First-principles data

Compound  Symmetry  Case  Method  Result
BLi3O  #166  spin-orbit: if heavy  r²SCAN with the coupling to phonons  Sommerfeld coefficient γ in r2SCAN, with any correction for spin-orbit coupling 0.99 mJ/(mol K²)
HfMoN  P4/nmm  -  Eliashberg theory (on r²SCAN's linear response, with PBEsol's spin-orbit correction)  Sommerfeld coefficient γ in r2SCAN, with any correction for spin-orbit coupling 3.26 mJ/(mol K²); superconducting temperature by anisotropic Eliashberg theory in r2SCAN, with any correction for spin-orbit coupling 0.4 K; electron-phonon coupling λ 0.37; superconducting temperature by isotropic Eliashberg theory 0.2 K; London penetration depth without defects in r2SCAN, with any correction for spin-orbit coupling 46 nm; coherence length without defects in r2SCAN, with any correction for spin-orbit coupling 2538 nm
Be6Ni  #148  spin-orbit: if heavy  r²SCAN with the coupling to phonons  Sommerfeld coefficient γ in r2SCAN, with any correction for spin-orbit coupling 6.23 mJ/(mol K²)
HgPdSr2  #11  -  Eliashberg theory (on r²SCAN's linear response, with PBEsol's spin-orbit correction)  Sommerfeld coefficient γ in r2SCAN, with any correction for spin-orbit coupling 9.81 mJ/(mol K²); superconducting temperature by anisotropic Eliashberg theory in r2SCAN, with any correction for spin-orbit coupling 0.0 K; electron-phonon coupling λ 0.37; superconducting temperature by isotropic Eliashberg theory 0.0 K; product of λ and the phonons' mean square energy in r2SCAN, with any correction for spin-orbit coupling 33 meV²; logarithmic mean energy of the phonons that couple in r2SCAN, with any correction for spin-orbit coupling 8.1 meV
Al3Ge2IrSc3  #189  -  Eliashberg theory (on r²SCAN's linear response, with PBEsol's spin-orbit correction)  Sommerfeld coefficient γ in r2SCAN, with any correction for spin-orbit coupling 7.30 mJ/(mol K²); superconducting temperature by anisotropic Eliashberg theory in r2SCAN, with any correction for spin-orbit coupling 0.0 K; electron-phonon coupling λ 0.28; superconducting temperature by isotropic Eliashberg theory 0.0 K; product of λ and the phonons' mean square energy in r2SCAN, with any correction for spin-orbit coupling 172 meV²; logarithmic mean energy of the phonons that couple in r2SCAN, with any correction for spin-orbit coupling 21.3 meV
alpha-zirconium monosilicide  -  -  r²SCAN with the coupling to phonons  Sommerfeld coefficient γ in r2SCAN, with any correction for spin-orbit coupling 1.18 mJ/(mol K²)
ScV2MoC3H  #160  -  r²SCAN with the coupling to phonons  Sommerfeld coefficient γ in r2SCAN, with any correction for spin-orbit coupling 21.03 mJ/(mol K²)
Ca3Rh8Tm  #160  -  r²SCAN with the coupling to phonons  Sommerfeld coefficient γ in r2SCAN, with any correction for spin-orbit coupling 48.19 mJ/(mol K²)
BaCuGe  #194  spin-orbit: if heavy  r²SCAN with the coupling to phonons  Sommerfeld coefficient γ in r2SCAN, with any correction for spin-orbit coupling 7.52 mJ/(mol K²)
C3O2Ti6  #12  -  r²SCAN with the coupling to phonons  Sommerfeld coefficient γ in r2SCAN, with any correction for spin-orbit coupling 10.23 mJ/(mol K²)
As2Ni7Sb  #139  -  Eliashberg theory (on r²SCAN's linear response, with PBEsol's spin-orbit correction)  Sommerfeld coefficient γ in r2SCAN, with any correction for spin-orbit coupling 20.15 mJ/(mol K²); superconducting temperature by anisotropic Eliashberg theory in r2SCAN, with any correction for spin-orbit coupling 0.0 K; electron-phonon coupling λ in r2SCAN, with any correction for spin-orbit coupling 0.34; superconducting temperature by isotropic Eliashberg theory in r2SCAN, with any correction for spin-orbit coupling 0.0 K; product of λ and the phonons' mean square energy 94.4 meV²; logarithmic mean energy of the phonons that couple in r2SCAN, with any correction for spin-orbit coupling 12.8 meV
H5Li2Pd2  #123  spin-orbit: if heavy  r²SCAN with the coupling to phonons  Sommerfeld coefficient γ in r2SCAN, with any correction for spin-orbit coupling 3.38 mJ/(mol K²)
N3SiTi4  #194  -  r²SCAN with the coupling to phonons  Sommerfeld coefficient γ in r2SCAN, with any correction for spin-orbit coupling 12.99 mJ/(mol K²)
B2Ir2La  #70  -  Eliashberg theory (on r²SCAN's linear response, with PBEsol's spin-orbit correction)  Sommerfeld coefficient γ in r2SCAN, with any correction for spin-orbit coupling 7.77 mJ/(mol K²); superconducting temperature by anisotropic Eliashberg theory in r2SCAN, with any correction for spin-orbit coupling 1.9 K; electron-phonon coupling λ 0.574; superconducting temperature by isotropic Eliashberg theory in r2SCAN, with any correction for spin-orbit coupling 1.9 K; spread of the superconducting gap over the Fermi surface in r2SCAN, with any correction for spin-orbit coupling 19 %; London penetration depth without defects in r2SCAN, with any correction for spin-orbit coupling 74 nm
Co7NiSi16  #225  -  r²SCAN with the coupling to phonons  Sommerfeld coefficient γ in r2SCAN, with any correction for spin-orbit coupling 21.04 mJ/(mol K²)
Sc2Ni2Zn  Immm  -  r²SCAN with the coupling to phonons  Sommerfeld coefficient γ in r2SCAN, with any correction for spin-orbit coupling 9.26 mJ/(mol K²)